First-principles data

compound & symmetry & functional & incompressibility [GPa] \\
\hline
CaThBr₆ & Pmma & r2SCAN+rVV10 & 27 \\